Mg3Hf5N8 (space group R-3m) by DFT (r2SCAN) → polarization-dependent reflectance difference (633 nm) 6 points, average interband ε_2 from 800 to 2500 nm 1.8, mean absorption cross section per unit volume of a small sphere in water at wavelengths from 700 to 1350 nm 33.5 μm² per μm³, mean absorption cross section per unit volume of a small sphere in water at wavelengths from 400 to 700 nm 6.5 μm² per μm³
Ga8ON7 (space group P3m1) by DFT (r2SCAN) → polarization-dependent reflectance difference (633 nm) 2 points, average interband ε_2 from 800 to 2500 nm 3.6, mean absorption cross section per unit volume of a small sphere in water at wavelengths from 700 to 1350 nm 19.7 μm² per μm³, mean absorption cross section per unit volume of a small sphere in water at wavelengths from 400 to 700 nm 1.9 μm² per μm³